r2SCAN run on PrZn3WN5 (P2_1) finished: heat of formation = -0.60 eV/atom
r²SCAN+rVV10 run on K3TmBi2S6 (C2/m) finished: heat of formation = -1.37 eV/atom
r2SCAN run on Mn3N (Amm2) finished: heat of formation = -0.32 eV/atom; vs measured: Mn3N (phase not stated): formation enthalpy = -31.2 kcal/mol (298 K)
r2SCAN run on Sr3RhO5 (C2/c) finished: heat of formation = -2.36 eV/atom
r2SCAN run on ordered SnS0.5Se1.5 (C2) finished: heat of formation = -0.40 eV/atom
r²SCAN+rVV10 run on Ba2AuTe3 (Cmcm) finished: heat of formation = -1.33 eV/atom
r2SCAN run on Sc2ZrAg6 (C2/m) finished: heat of formation = -0.12 eV/atom
PBEsol run on Ge7SSe5Te (R3m) finished: heat of formation = -0.22 eV/atom
r²SCANh run on SiTeS (C2/m) finished: heat of formation = -0.43 eV/atom
r2SCAN run on CoNi2CuSn4 (P3m1) finished: heat of formation = -0.06 eV/atom
r²SCAN+rVV10 run on Lu2Zr3S9 (R-3m) finished: heat of formation = -1.96 eV/atom
r2SCAN run on Y2GaGe6 (C2/m), NM calculation finished: heat of formation = -0.40 eV/atom
r2SCAN run on SrReH9 (P63/mmc) finished: heat of formation = -0.32 eV/atom
r2SCAN run on Ba4CuScHf2O9Se (P4/nmm) finished: heat of formation = -3.21 eV/atom
r2SCAN run on La3RhAg2 (Cmmm) finished: heat of formation = -0.42 eV/atom
r²SCAN+rVV10 run on Tl2NpPu2S6 (C2/m) finished: heat of formation = -1.59 eV/atom
r²SCAN+D4 run on ordered Cd0.2Zn0.8O (R3m) (remark: doubtful: it includes the strain energy of another functional's geometry) finished: heat of formation = -1.54 eV/atom
rVV10 run on HfSnPtSe6 (Cm), 2D sheet, number of layers: 1 finished: heat of formation = -0.51 eV/atom
r²SCAN+rVV10 run on RbAg2Sc3Te6 (C2/m) finished: heat of formation = -1.11 eV/atom
r²SCAN+U run on Li2FeSiO4 (Pmn2_1) finished: heat of formation = -2.49 eV/atom
LAK run on CaGe4O4 (I4_1/amd) (remark: doubtful: it includes the strain energy of another functional's geometry) finished: heat of formation = -0.81 eV/atom
r²SCAN+D3(BJ)-ATM run on Rh3Cu2Ag2 (Amm2) (remark: doubtful: it includes the strain energy of another functional's geometry) finished: heat of formation = 0.15 eV/atom
r²SCAN+rVV10 run on S2Cl2 (Fdd2) finished: heat of formation = -0.27 eV/atom
r2SCAN run on SrCoSn2 (Cmcm) finished: heat of formation = -0.33 eV/atom